Simulation summary

Crystal & Symmetry & Method & Net moment without 4f moments [μB per formula unit] & Magnetisation without 4f moments [T] & Spin polarisation at Fermi level percent without 4f moments \\
\hline
Dy$_{2}$Mn$_{3}$Si$_{5}$ & P4/mnc & r²SCAN & 1.75 & 0.13 & 12 \\